SOGGA gives Sr2Pt3AuSn4 [P-4m2] a unit-cell volume (10 atoms) of 228.2 Å³.
r2SCAN+rVV10 gives GeSiS [P4/mmm] a unit-cell volume of 314.2 Å³ and a number of atoms in the cell of 12.
HSE06 gives orthorhombic Ir<sub>3</sub>Mn<sub>2</sub>CrTi<sub>6</sub> [#65] a unit-cell volume (Z = 2) of 333.4 Å³ and a volume per atom of 13.89 Å³.
r2SCAN+D4 gives monoclinic MoO<sub>3</sub>·H<sub>2</sub>O [#9] a unit-cell volume of 289.5 Å³ and a number of formula units Z of 4.
B3PW91 gives tetragonal HfBaN<sub>2</sub> [#129] a unit-cell volume of 142.7 Å³ and a number of formula units Z of 2.
PBEsol gives tetragonal Rh<sub>5</sub>Ag<sub>2</sub> [#139] a unit-cell volume of 201.1 Å³, a number of atoms in the cell of 14 and a volume per atom of 14.36 Å³.
PBE predicts that NaLiPNbS6 [R3] has a unit-cell volume (hexagonal axes) of 732.7 Å³ and a number of atoms in the cell of 30.
r²SCAN gives Ca4ZnSi7 [Fmm2] a unit-cell volume of 983.0 Å³ and a number of formula units Z of 4.
PBE predicts that tetragonal TiCaSrO<sub>4</sub> [#107] has a unit-cell volume of 186.7 Å³ and a number of formula units Z of 2.
GFN1-xTB (tight binding) gives zinc-blende SiGe [F-43m] a unit-cell volume (8 atoms) of 185.1 Å³.
r²SCAN predicts that trigonal Cr<sub>2</sub>SbO<sub>6</sub> [#163] has a unit-cell volume of 183.6 Å³, a number of atoms in the cell of 18 and a volume per atom of 10.20 Å³.
MACE-MPA-0 (machine-learned potential) gives trigonal Ir<sub>2</sub>Sr<sub>3</sub>BaO<sub>9</sub> [#164] a unit-cell volume (15 atoms) of 243.3 Å³.
rev-vdW-DF2 predicts that orthorhombic TmTe<sub>3</sub> [#63] has a unit-cell volume (16 atoms) of 469.3 Å³ and a volume per atom of 29.33 Å³.
PET-OMat-S (machine-learned potential) gives hexagonal Ni<sub>6</sub>MoHf [#187] a unit-cell volume of 98.21 Å³ and a number of atoms in the cell of 8.
PET-OMAD-S (machine-learned potential) gives BC8 Ge a unit-cell volume (16 atoms) of 333.7 Å³.
r2SCAN+rVV10 predicts that monoclinic AgTeCl [#12] has a unit-cell volume (Z = 4) of 345.4 Å³.
LDA predicts that orthorhombic ZnErCsSe<sub>3</sub> [#63] has a unit-cell volume (Z = 4) of 656.4 Å³ and a volume per atom of 27.35 Å³.
r²SCAN predicts that Ca2Au2Ag2SiGe3 [C2] has a unit-cell volume of 398.9 Å³ and a number of formula units Z of 2.
r2SCAN+rVV10 gives Rb7K2Pt2C4I5 [P21/m] a unit-cell volume (40 atoms) of 1478 Å³ and a volume per atom of 36.95 Å³.
r2SCAN+rVV10 predicts that Mo2S5 [P1] has a unit-cell volume of 1113 Å³ and a number of formula units Z of 8.
PET-OMat-S (machine-learned potential) gives monoclinic AlIn<sub>2</sub>P<sub>2</sub>Sb [#8] a unit-cell volume of 326.4 Å³, a number of atoms in the cell of 12 and a volume per atom of 27.20 Å³.
PBEsol gives trigonal Ni<sub>2</sub>CoSi<sub>6</sub> [#164] a unit-cell volume of 114.5 Å³ and a number of atoms in the cell of 9.
r²SCAN predicts that tetragonal ZnCa<sub>3</sub>N<sub>4</sub> [#129] has a unit-cell volume (16 atoms) of 236.6 Å³.
r²SCAN gives tetragonal Mn<sub>2</sub>MgS<sub>4</sub> [#141] a unit-cell volume of 548.5 Å³ and a number of atoms in the cell of 28.
r2SCAN+rVV10 predicts that cubic GeTe [#225] has a unit-cell volume (Z = 4) of 210.1 Å³ and a volume per atom of 26.26 Å³.
SevenNet-0 (machine-learned potential) predicts that trigonal Hf<sub>2</sub>O [#164] has a unit-cell volume (Z = 1) of 45.00 Å³ and a volume per atom of 15.00 Å³.
PBEsol predicts that hexagonal AlPd<sub>2</sub>Sr [#194] has a unit-cell volume of 170.7 Å³, a number of atoms in the cell of 8 and a volume per atom of 21.34 Å³.
PET-OMat-S (machine-learned potential) predicts that orthorhombic CdPb<sub>2</sub>SeTe<sub>2</sub> [#44] has a unit-cell volume of 375.6 Å³, a number of formula units Z of 2 and a volume per atom of 31.30 Å³.
PET-MAD-S 1.6+D3(BJ) (machine-learned potential) predicts that triclinic SnAgFrCl<sub>5</sub>F [#1] (remark: doubtful: it relaxed to a cell whose proportions differ from the given one's by over 8%) has a unit-cell volume of 258.5 Å³ and a number of formula units Z of 1.
r²SCAN predicts that cubic ordered Nb<sub>3</sub>Te<sub>0.5</sub>Se<sub>0.5</sub> [#200] has a unit-cell volume (8 atoms) of 141.2 Å³.
r²SCAN gives monoclinic B<sub>6</sub>N<sub>3</sub>As<sub>2</sub>Sb [#8] a unit-cell volume of 245.1 Å³ and a number of formula units Z of 2.
r²SCAN predicts that cubic RhZnTe [#216] has a unit-cell volume (Z = 4) of 230.3 Å³.